First-principles data

compound	symmetry	method	remark	net moment per formula unit [μB]
Tl2HgPuCl6	R3	r2SCAN+U	-	4.0
Al2CO	Pna21	PBE	-	0.00
TiVO4	Pmc2_1	HSEsol	other calculations of this phase find no net moment	1.00
Ta3N2	P6_3/mcm	r²SCAN	-	0.00
K2TaRuO6	Fm-3m	HSE06	not the ground state	3.0
Sr2InSnO6	P2_1/c	r²SCAN	-	1.0
Zn2H3(BF4)	C2	HSE06+D3	-	0.00
CaRh6B4	P6/mmm	r²SCAN	-	0.00